orthorhombic Ni₂PdO₄ (space group Cmmm, #65) by r²SCAN+rVV10 (remark: not the ground state) => unit cell volume 147.7 Å³, number of atoms in the cell 14
monoclinic Mg₂TaN₃ (space group C2/m, #12) by r²SCAN => cell volume (Z = 4) 249.4 Å³
cubic Ta₆InSn (space group Pm-3, #200) by PBEsol => cell volume 145.8 Å³, number of formula units Z 1
tetragonal YScSi (space group I4/mmm, #139) by r²SCAN => cell volume (12 atoms) 274.8 Å³
monoclinic NbMoO₅Cl (space group Pm, #6) by r²SCAN+rVV10 => cell volume V (8 atoms) 124.9 Å³, volume per atom 15.61 Å³
Nb2O5 (space group Pmmn) by HSE06+D3(BJ) => unit cell volume 191.4 Å³, number of formula units Z 2
monoclinic Ge₃PbC₄ (space group Pm, #6) by GFN1-xTB (tight binding) => volume of the unit cell 121.6 Å³, number of atoms in the cell 8
Th4Ge3N2 (space group C2/m) by r²SCAN => conventional cell volume (18 atoms) 433.8 Å³
Na2MgSnGe4 (space group I-42d) by r²SCAN => unit cell volume 758.4 Å³, number of atoms in the cell 32
hexagonal TiHf₂B₆ (space group P6/mmm, #191) by mBEEF => volume of the unit cell (Z = 1) 83.84 Å³, volume per atom 9.316 Å³
trigonal ordered GaP₀.₅As₀.₅ (space group P3m1, #156) by PET-OMat-S (machine-learned potential) => unit cell volume 89.25 Å³, number of atoms in the cell 4
tetragonal Ac₂CuO₄ (space group I4/mmm, #139) by HSE06 => unit cell volume 202.9 Å³, number of atoms in the cell 14, volume per atom 14.49 Å³
Ca4P2ClBr (space group P2/m) by PET-OMAD-S+D3(BJ) (machine-learned potential) => cell volume 192.4 Å³, number of formula units Z 1, volume per atom 24.05 Å³
monoclinic ordered Sc₃BiSe₅.₅S₀.₅ (space group Pm, #6) by PBEsol => cell volume V 461.4 Å³, number of atoms in the cell 20, volume per atom 23.07 Å³
orthorhombic Sr₂Bi₂O₅ (space group Pnma, #62) by rev-vdW-DF2 => unit-cell volume 682.2 Å³, number of formula units Z 4
hexagonal TiCuSn (space group P6₃mc, #186) by PBE => conventional cell volume (Z = 2) 102.8 Å³
trigonal InGa₃Sb₂As₂ (space group P3m1, #156) by PBEsol => unit cell volume 216.2 Å³, number of formula units Z 1
Ta2Nb3 (space group I4/mmm) by mBEEF => unit cell volume 174.3 Å³, number of formula units Z 2, volume per atom 17.43 Å³
tetragonal MnFeCo (space group I4mm, #107) by PET-OMat-S (machine-learned potential) => cell volume (Z = 2) 69.02 Å³
Na2K3Br5 (space group C2/m) by PBEsol => conventional cell volume 626.9 Å³, number of formula units Z 2, volume per atom 31.35 Å³
trigonal CdHg₄Zn₃S₈ (space group P3m1, #156) by Stillinger-Weber (force field) => volume of the unit cell 367.1 Å³, number of formula units Z 1
trigonal HfNbSi₂C₄ (space group P3m1, #156) by r²SCAN => volume of the conventional unit cell (8 atoms) 101.4 Å³
tetragonal HfAgCu (space group I4mm, #107) by HSE06 => unit-cell volume 101.6 Å³, number of formula units Z 2, volume per atom 16.93 Å³
orthorhombic ZrHfO₄ (space group Cmmm, #65) by PBE => unit cell volume 154.7 Å³, number of formula units Z 2